Crystal  Symmetry  System  lab value  Functional  Result
ordered Si0.5Ge0.25Sn0.25  P-4m2  -  -  GGA-PBEsol  elastic stiffness coefficient c44 55.59 GPa; Poisson's ratio (Voigt–Reuss–Hill average) 0.232; empirically estimated Vickers hardness 6.822 GPa; isotropic aggregate VP 5.501 km s⁻¹; transverse sound velocity vt of the polycrystalline aggregate 3.249 km s⁻¹; elastic-constant Debye temperature TD 371.5 K
Ta4Ti2C3  P3m1  -  -  PET-OMAD-S (machine-learned potential)  elastic stiffness coefficient c44 76.72 GPa; Poisson's ratio (Voigt–Reuss–Hill average) 0.280; isotropic aggregate VP 5.285 km s⁻¹; transverse sound velocity vt of the polycrystalline aggregate 2.921 km s⁻¹; elastic-constant Debye temperature TD 408.8 K
Pb2Sn2TeS3  P4/mmm  -  -  SevenNet-0 (machine-learned potential)  elastic stiffness coefficient c44 10.90 GPa; highest Γ-point phonon frequency of the simulation cell 109.8 cm^-1; Poisson's ratio (Voigt–Reuss–Hill average) 0.320; isotropic aggregate VP 3.344 km s⁻¹; transverse sound velocity vt of the polycrystalline aggregate 1.720 km s⁻¹; elastic-constant Debye temperature TD 188.4 K
Sb2AlAs3  P-3m1  -  -  PET-MAD-S 1.6 (machine-learned potential)  elastic stiffness coefficient c44 48.20 GPa; Poisson's ratio (Voigt–Reuss–Hill average) 0.263; isotropic aggregate VP 4.464 km s⁻¹; transverse sound velocity vt of the polycrystalline aggregate 2.531 km s⁻¹; elastic-constant Debye temperature TD 297.1 K
ZrAgGa  P-6m2  -  -  PET-OMAD-S (machine-learned potential)  elastic stiffness coefficient c44 50.48 GPa; Poisson's ratio (Voigt–Reuss–Hill average) 0.310; isotropic aggregate VP 4.511 km s⁻¹; transverse sound velocity vt of the polycrystalline aggregate 2.367 km s⁻¹; elastic-constant Debye temperature TD 301.9 K
Al  Fm-3m  -  C44 28.5 GPa (single crystal, 293 K, ultrasonic)  HSE  elastic stiffness coefficient c44 32.2 GPa; elastic stiffness coefficient c66 32.2 GPa
ZrMnGe2  P4/nmm  -  -  PET-OMat-S (machine-learned potential)  elastic stiffness coefficient c44 91.66 GPa; Poisson's ratio (Voigt–Reuss–Hill average) 0.231; isotropic aggregate VP 5.426 km s⁻¹; transverse sound velocity vt of the polycrystalline aggregate 3.209 km s⁻¹; elastic-constant Debye temperature TD 413.4 K
Na2CdMnCl6  R3  -  -  PET-OMat-S (machine-learned potential)  elastic stiffness coefficient c44 12.40 GPa; Poisson's ratio (Voigt–Reuss–Hill average) 0.337; isotropic aggregate VP 4.053 km s⁻¹; transverse sound velocity vt of the polycrystalline aggregate 2.010 km s⁻¹; elastic-constant Debye temperature TD 231.6 K
SrRhGeSi2  I4mm  -  -  PET-OMat-S (machine-learned potential)  elastic stiffness coefficient c44 44.91 GPa; Poisson's ratio (Voigt–Reuss–Hill average) 0.342; isotropic aggregate VP 4.806 km s⁻¹; transverse sound velocity vt of the polycrystalline aggregate 2.357 km s⁻¹; elastic-constant Debye temperature TD 295.0 K
Cd6SSeTe4  P3m1  -  -  Stillinger-Weber (force field)  elastic stiffness coefficient c44 21.49 GPa; Poisson's ratio (Voigt–Reuss–Hill average) 0.286; isotropic aggregate VP 3.691 km s⁻¹; transverse sound velocity vt of the polycrystalline aggregate 2.021 km s⁻¹; elastic-constant Debye temperature TD 213.0 K
Ta2WRh  Fm-3m  -  -  HSE  elastic stiffness coefficient c44 104.9 GPa; Poisson's ratio (Voigt–Reuss–Hill average) 0.316; isotropic aggregate VP 4.958 km s⁻¹; transverse sound velocity vt of the polycrystalline aggregate 2.570 km s⁻¹; elastic-constant Debye temperature TD 338.1 K
Ga4SnSb2S  I-42m  -  -  PET-OMAD-S (machine-learned potential)  elastic stiffness coefficient c44 34.06 GPa; Poisson's ratio (Voigt–Reuss–Hill average) 0.270; isotropic aggregate VP 3.958 km s⁻¹; transverse sound velocity vt of the polycrystalline aggregate 2.222 km s⁻¹; elastic-constant Debye temperature TD 247.0 K
Zr3AuZn2  P4/mmm  -  -  MACE-MPA-0 (machine-learned potential)  elastic stiffness coefficient c44 65.76 GPa; Poisson's ratio (Voigt–Reuss–Hill average) 0.372; isotropic aggregate VP 4.048 km s⁻¹; transverse sound velocity vt of the polycrystalline aggregate 1.828 km s⁻¹; elastic-constant Debye temperature TD 229.3 K
Ag2HgGeTe4  I-42m  -  -  GGA-PBEsol  elastic stiffness coefficient c44 20.53 GPa; Poisson's ratio (Voigt–Reuss–Hill average) 0.367; isotropic aggregate VP 3.143 km s⁻¹; transverse sound velocity vt of the polycrystalline aggregate 1.442 km s⁻¹; elastic-constant Debye temperature TD 153.6 K
Mg2AgGaTe4  I-42m  -  -  PET-OMAD-S (machine-learned potential)  elastic stiffness coefficient c44 18.39 GPa; Poisson's ratio (Voigt–Reuss–Hill average) 0.333; isotropic aggregate VP 3.474 km s⁻¹; transverse sound velocity vt of the polycrystalline aggregate 1.740 km s⁻¹; elastic-constant Debye temperature TD 183.7 K
HfTiRhAu3  P4mm  1 + 1 superlattice  -  PET-OMat-S (machine-learned potential)  elastic stiffness coefficient c44 71.24 GPa; highest Γ-point phonon frequency of the simulation cell 208.8 cm^-1; Poisson's ratio (Voigt–Reuss–Hill average) 0.384
MoRhPt  I4mm  -  -  PET-OMAD-S (machine-learned potential)  elastic stiffness coefficient c44 139.8 GPa; Poisson's ratio (Voigt–Reuss–Hill average) 0.296; isotropic aggregate VP 5.323 km s⁻¹; transverse sound velocity vt of the polycrystalline aggregate 2.866 km s⁻¹; elastic-constant Debye temperature TD 390.8 K
Nb3Mo2Rh  P4/mmm  -  -  PET-OMAD-S (machine-learned potential)  elastic stiffness coefficient c44 47.53 GPa; Poisson's ratio (Voigt–Reuss–Hill average) 0.365; isotropic aggregate VP 5.434 km s⁻¹; transverse sound velocity vt of the polycrystalline aggregate 2.507 km s⁻¹; elastic-constant Debye temperature TD 332.9 K
ordered Hg0.75Mg0.25Te  R3m  -  -  GGA-PBEsol  elastic stiffness coefficient c44 11.14 GPa; Poisson's ratio (Voigt–Reuss–Hill average) 0.353; isotropic aggregate VP 2.895 km s⁻¹; transverse sound velocity vt of the polycrystalline aggregate 1.379 km s⁻¹; elastic-constant Debye temperature TD 142.1 K
Pd8Zn  I4/mmm  -  -  PET-MAD-S 1.6 (machine-learned potential)  elastic stiffness coefficient c44 68.32 GPa; Poisson's ratio (Voigt–Reuss–Hill average) 0.387; isotropic aggregate VP 4.396 km s⁻¹; transverse sound velocity vt of the polycrystalline aggregate 1.890 km s⁻¹; elastic-constant Debye temperature TD 259.8 K
NaCl-type thorium mononitride  -  -  Debye temperature 284 K (calorimetric)  r²SCAN  elastic stiffness coefficient c44 78.92 GPa; Poisson's ratio (Voigt–Reuss–Hill average) 0.289; isotropic aggregate VP 5.108 km s⁻¹; transverse sound velocity vt of the polycrystalline aggregate 2.784 km s⁻¹; elastic-constant Debye temperature TD 357.7 K
ordered Mg0.2Hg0.4Zn0.4Se  I-4m2  -  -  MACE-MPA-0 (machine-learned potential)  elastic stiffness coefficient c44 24.79 GPa; Poisson's ratio (Voigt–Reuss–Hill average) 0.335; isotropic aggregate VP 3.455 km s⁻¹; transverse sound velocity vt of the polycrystalline aggregate 1.722 km s⁻¹; elastic-constant Debye temperature TD 191.4 K
BaAl2AgSi  I4mm  -  -  PET-OMAD-S (machine-learned potential)  elastic stiffness coefficient c44 55.18 GPa; Poisson's ratio (Voigt–Reuss–Hill average) 0.238; isotropic aggregate VP 4.778 km s⁻¹; transverse sound velocity vt of the polycrystalline aggregate 2.802 km s⁻¹; elastic-constant Debye temperature TD 332.2 K
In3BP4  P-4m2  -  -  GFN1-xTB (tight binding)  elastic stiffness coefficient c44 29.20 GPa; Poisson's ratio (Voigt–Reuss–Hill average) 0.356; empirically estimated Vickers hardness 3.920 GPa; isotropic aggregate VP 5.143 km s⁻¹; transverse sound velocity vt of the polycrystalline aggregate 2.432 km s⁻¹; elastic-constant Debye temperature TD 287.9 K